DFT results

Compound & Space group & System & Method & Remark & Result \\
\hline
La$_2$Au$_4$Zn$_3$Al & P$\bar{4}$m2 & - & r2SCAN & - & width of hyperbolic range 0.00 eV; mean interband ε2 from 800 to 2500 nm 48 \\
Ni$_2$ZnSn$_4$ & R$\bar{3}$m & - & AM05 & doubtful: it includes the strain energy of another functional's geometry & energy of formation -0.21 eV/atom \\
U$_2$BiN$_2$ & I4/mmm & +0.8% (001) biaxial strain & PBEsol & - & strain normal to the (001) plane -0.798 % \\
PdH2I4 & P-1 & - & r²SCAN with spin–orbit coupling & - & valence spin splitting 0.00 meV; valence spin splitting coefficient α 0.00 eV Å; conduction spin splitting 0.00 meV; conduction spin splitting coefficient α 0.00 eV Å \\
MnPtAsO6 & C2/c & - & r²SCAN+U & - & sizes of spin moments (with spin-orbit coupling, Mn) 3.58 μB; net spin moment (with spin-orbit coupling) 4.01 μB per formula unit \\
Ba$_2$Ga & Pnma & - & r2SCAN & - & mean Bader charge (Ba) 0.95 e; mean Bader charge (Ga) -1.91 e \\
La3Au2Al7 & R-3m & - & r2SCAN & - & bulk modulus 85 GPa \\
Sr$_6$Au(CN$_2$)$_2$N$_3$ & P2$_1$2$_1$2 & - & r2SCAN & - & electrons per atom (filled shells, Au 5d) 9.4; band centre from the valence band top (filled shells, Au 5d) -4.21 eV; electrons per atom (filled shells, C 2p) 2.0; band centre from the valence band top (filled shells, C 2p) -6.61 eV; electrons per atom (filled shells, N 2p) 4.4; band centre from the valence band top (filled shells, N 2p) -2.90 eV \\